At the r²SCAN+rVV10 level, C33H34BLiN2O6 (space group P1) shows an E above hull of 174 meV/atom, an E_coh of 5.04 eV atom⁻¹ and a D_calc of 1.35 g/cm^3.
At the r²SCAN+U level, gallium plutonium fluoride (GaPuF6) (space group Fm-3m) shows an E above hull of 89 meV/atom and a D_calc of 4.86 g/cm^3.
At the r²SCAN+rVV10 level, ErIBr2 (space group C2/m) (remark: 4f levels left out) shows an E above hull of 2 meV/atom, a D_calc of 5.18 g/cm^3 and a ΔEf with SOC of -1.936 eV atom⁻¹.
At the r²SCAN+U level, NaMo2(PO4)3 (space group C2) shows an E above hull of 0.0 meV/atom and a D_calc of 3.44 g/cm^3.
At the r²SCAN+U level, CoFeAm2O6 (space group P21/c) (remark: Two compounds that might be among its lowest competing phases, Co5Am6O15 (structure by analogy, space group R32, with 26 atoms in its primitive cell) and Co3Am4O10 (structure by analogy, space group P2_1/c, with 68 atoms in its primitive cell), went uncalculated, so the energy above the hull may be too low) shows an E above hull of 82 meV/atom.
At the r²SCAN+rVV10 level, C11H8N4 (space group P2_1/m) shows an E above hull of 311 meV/atom, an E_coh of 5.20 eV atom⁻¹ and a D_calc of 1.48 g/cm^3.
According to DFT (r2SCAN), lithium scandium uranium selenide (Li3Sc3USe8) (space group R-3m) has an E above hull of 29 meV/atom, an E_coh of 4.58 eV atom⁻¹, a D_calc of 4.97 g/cm^3 and a ΔEf with SOC of -1.748 eV atom⁻¹.
According to r²SCAN+rVV10, Fr3NbTeS3 (space group R3m) has an E above hull of 45 meV/atom, a D_calc of 5.16 g/cm^3 and a ΔEf with SOC of -1.303 eV atom⁻¹.
According to r²SCAN+U, potassium plutonium vanadium oxide (KPuV2O8) (space group C2/m) has an E above hull of 51 meV/atom and a D_calc of 4.07 g/cm^3.
According to DFT (r2SCAN), rubidium thallium rhodium fluoride (RbTl2Rh3F12) (space group R-3m) has an E above hull of 6 meV/atom, an E_coh of 3.78 eV atom⁻¹, a D_calc of 5.86 g/cm^3 and a ΔEf with SOC of -1.998 eV atom⁻¹.
At the r²SCAN+rVV10 level, silver technetium chloride (AgTcCl4) (space group P-1) shows an E above hull of 12 meV/atom, an E_coh of 3.40 eV atom⁻¹ and a D_calc of 4.14 g/cm^3.
According to r²SCAN+U, MgMnB2O5 (space group P-1) has an E above hull of 0.0 meV/atom and a D_calc of 3.35 g/cm^3.
According to r²SCAN+rVV10, Tl2PbAt4 (space group Cmmm) has an E above hull of 45 meV/atom, a D_calc of 7.22 g/cm^3 and a ΔEf with SOC of -0.388 eV atom⁻¹.
According to DFT (r2SCAN), BaO6H4 (space group P1) has an E above hull of 218 meV/atom, an E_coh of 3.55 eV atom⁻¹ and a D_calc of 3.38 g/cm^3. Experimentally, BaO6H4 (α) has a density of 3.629 g/cm³ (X-ray).
At the r²SCAN+rVV10 level, Tl2Bi2SnS6 (space group P-31m) shows an E above hull of 54 meV/atom, an E_coh of 3.34 eV atom⁻¹, a D_calc of 6.26 g/cm^3 and a ΔEf with SOC of -0.362 eV atom⁻¹.
According to DFT (r2SCAN), magnesium cadmium oxide (MgCd4O5) (space group I-4) has an E above hull of 102 meV/atom, an E_coh of 3.52 eV atom⁻¹ and a D_calc of 6.02 g/cm^3.
At the DFT (r2SCAN) level, Mg2AsH (space group P21/m) shows an E above hull of 68 meV/atom, an E_coh of 2.68 eV atom⁻¹ and a D_calc of 2.45 g/cm^3.
According to r²SCAN+rVV10, rubidium potassium tin iodide (Rb3K3SnI8) (space group R-3m) has an E above hull of 21 meV/atom, an E_coh of 2.81 eV atom⁻¹, a D_calc of 3.50 g/cm^3 and a ΔEf with SOC of -1.442 eV atom⁻¹.
At the r²SCAN+U level, MoP3O9 (space group Cc) shows an E above hull of 7 meV/atom and a D_calc of 3.19 g/cm^3.
At the DFT (r2SCAN) level, bismuth copper fluoride (BiCuF6) (space group R-3) shows an E above hull of 31 meV/atom, an E_coh of 3.54 eV atom⁻¹, a D_calc of 5.60 g/cm^3 and a ΔEf with SOC of -2.030 eV atom⁻¹.
According to DFT (r2SCAN), K2PbCu(NO2)6 (space group Fmmm) has an E above hull of 138 meV/atom, an E_coh of 3.88 eV atom⁻¹, a D_calc of 3.45 g/cm^3 and a ΔEf with SOC of -0.628 eV atom⁻¹.
At the r²SCAN+rVV10 level, potassium bismuth scandium selenide (K3Bi2ScSe6) (space group C2/m) shows an E above hull of 5 meV/atom, an E_coh of 3.60 eV atom⁻¹, a D_calc of 5.11 g/cm^3 and a ΔEf with SOC of -1.192 eV atom⁻¹.
According to r²SCAN+rVV10, Na3Sr2EuBiSb2 (space group Amm2) has an E above hull of 2 meV/atom, an E_coh of 2.95 eV atom⁻¹, a D_calc of 4.98 g/cm^3 and a ΔEf with SOC of -0.967 eV atom⁻¹.
At the r²SCAN+U+rVV10 level, CsKFeCl4 (space group P21) shows an E above hull of 44 meV/atom and a D_calc of 2.95 g/cm^3.